{"formula": "MgCaPt2Al2", "sg": "P-3m1", "xc": "DFT (LDA)", "E_form [eV per atom]": -0.90}
{"formula": "Mn2SnO4", "sg": "Imma", "case": "at 600 K", "xc": "r2SCAN+U", "frequency ω at which the normalized cumulative κL reaches 50% [1/cm]": 58, "frequency ω at which the normalized cumulative κL reaches 90% [1/cm]": 159}
{"formula": "YRu2P2", "sg": "I4/mmm", "case": "+2.25% shear strain between [100] and [001]", "xc": "DFT-PBEsol", "lowest optical phonon frequency at Γ (imaginary shown as negative) [1/cm]": 115.1}
{"formula": "SrLaCoFeO6", "sg": "Cm", "xc": "r2SCAN+U", "fully spin-polarised energy range at the top of the valence band [eV]": 0.56, "energy of the other spin channel's band edge above the conduction band minimum [eV]": 0.74}